Calculated properties

crystal & space group & method & result \\
\hline
cubic Hf₄C₃N & Pm3̄m, cubic & PET-OMAD-S (machine-learned potential) & cell volume (Z = 1) 96.10 Å³ \\
VPt & P4/mmm & PET-OMAD-S (machine-learned potential) & volume of the unit cell (Z = 1) 27.50 Å³; volume per atom 13.75 Å³ \\
MgGa2O4 & Cmcm & DFT (PBEsol) & volume of the conventional unit cell 264.0 Å³; number of atoms in the cell 28; volume per atom 9.430 Å³ \\
cubic Y₃NbO₇ & I2₁3, cubic & r2SCAN meta-GGA & volume of the unit cell (Z = 8) 1166 Å³ \\
Y3Ni2Ag3 & P-62m & SevenNet-0 (machine-learned potential) & volume of the conventional unit cell (Z = 1) 164.0 Å³ \\
tetragonal Nb₇V & I4/mmm, tetragonal & r2SCAN meta-GGA & unit cell volume 279.3 Å³; number of atoms in the cell 16 \\
InAlAsSb & R3m & PET-MAD-S 1.6 (machine-learned potential) & unit cell volume (hexagonal axes, 12 atoms) 346.7 Å³; volume per atom 28.89 Å³ \\
orthorhombic DyFeCo₃Ga & Cccm, orthorhombic & r2SCAN meta-GGA & cell volume V (24 atoms) 348.5 Å³ \\
Ti2NbIr & Ama2 & r2SCAN meta-GGA & unit-cell volume 257.0 Å³; number of atoms in the cell 16 \\
cubic ScMnRhPt & F4̄3m, cubic & r2SCAN meta-GGA & unit cell volume 252.4 Å³; number of formula units Z 4 \\
cubic ZrC & - & PET-OMAD-S (machine-learned potential) & conventional cell volume 101.7 Å³; number of formula units Z 4 \\
villiaumite (NaF) & - & DFT (PBEsol) & unit cell volume 99.13 Å³; number of atoms in the cell 8; volume per atom 12.39 Å³ \\
SrBi2 & P21/m & r2SCAN meta-GGA & unit-cell volume 208.3 Å³; number of formula units Z 2 \\
monoclinic Si₂GeO₆ & C2, monoclinic & SevenNet-0 (machine-learned potential) & unit-cell volume 246.7 Å³; number of atoms in the cell 18 \\
CuIr18O40 & Pmm2 & r2SCAN meta-GGA & conventional cell volume (59 atoms) 634.2 Å³ \\
hexagonal AlB₂ & P6/mmm, hexagonal & r2SCAN meta-GGA & conventional cell volume (Z = 1) 25.38 Å³ \\
KGdTe2 & R-3m & PET-OMat-S (machine-learned potential) & unit cell volume (hexagonal axes) 445.4 Å³; number of atoms in the cell 12 \\
orthorhombic CoNiSi₂ & Pmn2₁, orthorhombic & WC & volume of the unit cell 93.91 Å³; number of formula units Z 2 \\
trigonal PbThI₆ & P3̄1c, trigonal & r2SCAN+rVV10 & volume of the conventional unit cell 727.8 Å³; number of formula units Z 2 \\
rhombohedral BaLa₂Ir & R3m, rhombohedral & r2SCAN+rVV10 & unit cell volume (hexagonal axes, Z = 3) 475.6 Å³ \\
monoclinic K₂SbAsS₄ & Pc, monoclinic & r2SCAN meta-GGA & volume of the conventional unit cell 470.2 Å³; number of atoms in the cell 16; volume per atom 29.39 Å³ \\
tetragonal LaBiAl₂O₆ & P4/mmm, tetragonal & DFT (PBEsol) & unit-cell volume 106.5 Å³; number of formula units Z 1 \\
Cd3Zn2S5 & I-4m2 & DFT-LDA & cell volume 438.4 Å³; number of formula units Z 2; volume per atom 21.92 Å³ \\
rhombohedral ZrBr & R3̄m, rhombohedral & optB88-vdW & unit cell volume (hexagonal axes) 304.3 Å³; number of atoms in the cell 12; volume per atom 25.36 Å³ \\
orthorhombic Ba₄BiInO₈ & Cmmm, orthorhombic & r2SCAN meta-GGA & cell volume (Z = 2) 484.1 Å³ \\
tetragonal KCuTe & P4/nmm, tetragonal & r2SCAN+rVV10 & conventional cell volume 158.8 Å³; number of atoms in the cell 6 \\
Y2HfO5 & Cmcm & PET-OMAD-S (machine-learned potential) & unit cell volume 487.3 Å³; number of atoms in the cell 32 \\
tetragonal MgPbBi₂ & P4/mmm, tetragonal & DFT (PBEsol) & unit cell volume 112.8 Å³; number of atoms in the cell 4 \\
bcc Pt & - & DFT (PBEsol) & volume of the unit cell 30.35 Å³; number of atoms in the cell 2; volume per atom 15.18 Å³ \\
trigonal Al₃PAsSb & P3m1, trigonal & PET-OMAD-S+D3(BJ) (machine-learned potential) & cell volume V 139.3 Å³; number of formula units Z 1 \\
monoclinic Rb₂LaBiS₄ & P2/m, monoclinic & r2SCAN meta-GGA & cell volume V 238.8 Å³; number of formula units Z 1 \\
Pb2Ge3SeTe4 & Imm2 & DFT-LDA & volume of the unit cell 553.5 Å³; number of atoms in the cell 20; volume per atom 27.68 Å³ \\